r2SCAN meta-GGA predicts that Sr2PtAu (P21/m) has a first-neighbor distance r(Pt–Au) of 2.87 Å and a first-neighbor distance r(Sr–Pt) of 3.17 Å.
r2SCAN meta-GGA predicts that Ba₃Sr₅Cu₆Co₂O₂₄ (No. 8) has a first-neighbor distance r(Co–O) of 1.74 Å, a first-neighbor distance r(Cu–O) of 1.82 Å, a first-neighbor distance r(Sr–O) of 2.59 Å and a first-neighbor distance r(Ba–O) of 2.70 Å.
r2SCAN meta-GGA gives NaAmP₂S₆ (No. 2) a first-neighbor distance r(P–S) of 2.01 Å, a first-neighbor distance r(Am–S) of 2.85 Å and a first-neighbor distance r(Na–S) of 2.86 Å.
r2SCAN+rVV10 gives the rubidium gallium aluminum bromide RbGaAl₂Br₈ (No. 148) a first-neighbor distance r(Al–Br) of 2.30 Å, a first-neighbor distance r(Ga–Br) of 3.12 Å and a first-neighbor distance r(Rb–Br) of 3.70 Å.
r2SCAN+rVV10 gives TlSn2Br5 (I4/mcm) a first-neighbor distance r(Sn–Br) of 2.77 Å and a first-neighbor distance r(Tl–Br) of 3.49 Å.
r2SCAN meta-GGA gives TlAlP₄O₁₂ (No. 12) a first-neighbor distance r(P–O) of 1.47 Å, a first-neighbor distance r(Al–O) of 1.86 Å and a first-neighbor distance r(Tl–O) of 2.81 Å.
r2SCAN meta-GGA gives Hf₄InC₂Bi (No. 187) a first-neighbor distance r(Hf–C) of 2.28 Å, a first-neighbor distance r(Hf–Bi) of 3.09 Å and a first-neighbor distance r(Hf–In) of 3.13 Å.
r2SCAN meta-GGA predicts that Ca2Cu2Zn3 (C2/m) has a first-neighbor distance r(Cu–Zn) of 2.47 Å and a first-neighbor distance r(Ca–Cu) of 2.88 Å.
r2SCAN meta-GGA predicts that the lanthanum rhodium silver silicide La₃Rh₂Ag₂Si₄ (No. 71) has a nearest-neighbour spacing d(Si–Si) of 2.39 Å, a first-neighbor distance r(Rh–Si) of 2.42 Å, a first-neighbor distance r(Ag–Si) of 2.51 Å and a first-neighbor distance r(La–Si) of 3.22 Å.
r2SCAN+rVV10 predicts that the cesium barium uranium sulfide CsBa₂US₅ (No. 71) has a first-neighbor distance r(U–S) of 2.58 Å, a first-neighbor distance r(Ba–S) of 3.09 Å and a first-neighbor distance r(Cs–S) of 3.84 Å.
r2SCAN+U predicts that the bismuth zinc iron oxide BiZnFeO₅ (No. 14) has a first-neighbor distance r(Fe–O) of 1.92 Å, a first-neighbor distance r(Zn–O) of 1.94 Å and a first-neighbor distance r(Bi–O) of 2.08 Å.
r2SCAN meta-GGA gives CrB-type NdPt a nearest-neighbour spacing d(Pt–Pt) of 2.96 Å and a first-neighbor distance r(Nd–Pt) of 2.99 Å.
r2SCAN meta-GGA predicts that intermetallic SrZr₂Pt₂ (No. 139) has a nearest-neighbour spacing d(Pt–Pt) of 2.69 Å, a first-neighbor distance r(Zr–Pt) of 2.71 Å and a first-neighbor distance r(Sr–Pt) of 3.58 Å.
r2SCAN+rVV10 gives the rubidium sodium beryllium iodide RbNaBeI₄ (No. 11) a first-neighbor distance r(Be–I) of 2.40 Å, a first-neighbor distance r(Na–I) of 3.12 Å and a first-neighbor distance r(Rb–I) of 3.57 Å.
r2SCAN+U+rVV10 predicts that the cesium lithium molybdenum bromide Cs₂LiMoBr₆ (No. 225) has a first-neighbor distance r(Mo–Br) of 2.62 Å, a first-neighbor distance r(Li–Br) of 2.73 Å and a first-neighbor distance r(Cs–Br) of 3.79 Å.
r2SCAN meta-GGA gives the radium tungsten nitride RaWN₃ (No. 12) a nearest-neighbour spacing d(N–N) of 1.32 Å, a first-neighbor distance r(W–N) of 1.79 Å and a first-neighbor distance r(Ra–N) of 2.74 Å.
r2SCAN meta-GGA predicts that intermetallic Cu₂PtGa (No. 11) has a nearest-neighbour spacing d(Cu–Cu) of 2.44 Å, a first-neighbor distance r(Cu–Ga) of 2.49 Å and a first-neighbor distance r(Pt–Ga) of 2.55 Å.
r2SCAN+U gives Na₂CuP₂O₇ (No. 14) a first-neighbor distance r(P–O) of 1.49 Å, a first-neighbor distance r(Cu–O) of 1.95 Å and a first-neighbor distance r(Na–O) of 2.24 Å.
r2SCAN+rVV10 gives Rb2NaScAt6 (Fm-3m) a first-neighbor distance r(Sc–At) of 2.96 Å, a first-neighbor distance r(Na–At) of 3.12 Å and a first-neighbor distance r(Rb–At) of 4.30 Å.
r2SCAN meta-GGA gives Ba2ZnSn2 (C2/m) a first-neighbor distance r(Zn–Sn) of 2.82 Å, a first-neighbor distance r(Ba–Sn) of 3.50 Å and a first-neighbor distance r(Ba–Zn) of 3.50 Å.
r2SCAN meta-GGA predicts that the erbium rhodium silicide Er₂Rh₃Si (No. 166) has a first-neighbor distance r(Rh–Si) of 2.49 Å and a first-neighbor distance r(Er–Rh) of 2.82 Å.
r2SCAN meta-GGA predicts that SrNi2Ir3 (P6/mmm) has a first-neighbor distance r(Ni–Ir) of 2.53 Å and a first-neighbor distance r(Sr–Ni) of 3.05 Å.
r2SCAN+rVV10 predicts that CuAu-I ordered InGaAs₂ (No. 115) has a first-neighbor distance r(Ga–As) of 2.47 Å and a first-neighbor distance r(In–As) of 2.61 Å.
r2SCAN meta-GGA predicts that NaCuAs₂Se₄ (No. 42) has a first-neighbor distance r(Cu–Se) of 2.39 Å, a first-neighbor distance r(As–Se) of 2.55 Å and a first-neighbor distance r(Na–Se) of 2.91 Å.